Simulation summary

At the PBE+U level, AuFeV2O8 [P21/m, No. 11] shows a net magnetic moment of 0.00 μB/formula unit.
At the r2SCAN+rVV10 level, TaNS [Pmmn, No. 59] shows a net magnetic moment of 0.00 μB/formula unit.
According to r2SCAN meta-GGA, Ti5VC4 [C2/m, No. 12] has a net magnetic moment of 0.00 μB/formula unit.
According to r2SCAN meta-GGA, Cu5Fe3S6Cl2 [I-43m] has a net magnetic moment of 0.00 μB/formula unit.